Formula  Space group  Method  Cell volume V [Å³]  Number of formula units Z
Eu$_{2}$Fe$_{4}$AsP$_{3}$  No. 38  HSEsol  302.5  2